DFT results

DFT-HSE06 run on HfO2 (space group Pca21), interstitial Ru (remark: further charges may be stable) finished: transition level above valence band (+4/+3) = 0.74 eV, transition level below conduction band (+4/+3) = 5.34 eV, transition level above valence band (+3/+2) = 1.67 eV, transition level below conduction band (+3/+2) = 4.42 eV, transition level above valence band (+2/0) = 3.71 eV, transition level below conduction band (+2/0) = 2.37 eV
DD-RSH-CAM run on V2O5 (space group Cmcm), F(O), 8f (0, 0.04, 0.12) finished: transition level above valence band (+1/0) = 2.25 eV, transition level below conduction band (+1/0) = 3.12 eV
DFT-HSE06 run on TiGeO4 (space group P2_1/c), N(O), on the 4e position, fractional coordinates 0.35, 0.7, 0.66 finished: transition level above valence band (0/-1) = 1.71 eV, transition level below conduction band (0/-1) = 1.52 eV
DFT-HSE06 run on SrGa2As2 (space group P2/m), S(As), Wyckoff position 2n (0.24, 0.5, 0.02) finished: transition level above valence band (+1/0) = 0.83 eV, transition level below conduction band (+1/0) = 0.00 eV
r2SCAN with HSE06 band edges run on wurtzite-stannite Cu2MgSiSe4, Si(Mg) finished: transition level above valence band (+2/+1) = 0.61 eV, transition level below conduction band (+2/+1) = 1.49 eV, transition level above valence band (+1/0) = 0.80 eV, transition level below conduction band (+1/0) = 1.30 eV, transition level above valence band (0/-1) = 1.83 eV, transition level below conduction band (0/-1) = 0.27 eV
r2SCAN with HSE06 band edges run on La3AgSiS7 (space group P6_3), H(i) finished: transition level above valence band (+1/-1) = 1.60 eV, transition level below conduction band (+1/-1) = 1.20 eV
r2SCAN with HSE06 band edges run on orthorhombic FeSe2, I(Se) finished: transition level above valence band (+1/0) = 1.57 eV, transition level below conduction band (+1/0) = 0.02 eV
DD-RSH-CAM run on Nb2P4O15 (space group P2_1), S(O), position 2a, x/a = 0.16, y/b = 0.21, z/c = 0.32 (remark: further charges may be stable) finished: transition level above valence band (+1/0) = 4.40 eV, transition level below conduction band (+1/0) = 3.50 eV
DFT-HSE06 run on ordered Ba0.5Ca0.5Ga2O4 (space group Imm2), La(Ca) finished: transition level above valence band (+1/0) = 4.89 eV, transition level below conduction band (+1/0) = 0.04 eV
r2SCAN with HSE06 band edges run on Cd3(AsO4)2 (space group P2_1/c), C(O), on the 4e position, fractional coordinates 0.12, 0.56, 0.11 (remark: further charges may be stable) finished: transition level above valence band (+4/+2) = 1.86 eV, transition level below conduction band (+4/+2) = 1.64 eV, transition level above valence band (+2/+1) = 2.58 eV, transition level below conduction band (+2/+1) = 0.93 eV, transition level above valence band (+1/0) = 2.98 eV, transition level below conduction band (+1/0) = 0.53 eV
r2SCAN+rVV10 with HSE06 band edges run on ordered AlSb0.75As0.25 (space group P-43m), C(Sb) finished: transition level above valence band (0/-1) = 0.06 eV, transition level below conduction band (0/-1) = 1.36 eV
DFT-r2SCAN run on GaP, nearest-neighbor Te(P)–S(P) pair (remark: the host may rearrange around S_P–Te_P(0)) finished: transition level above valence band (+2/0) = 1.37 eV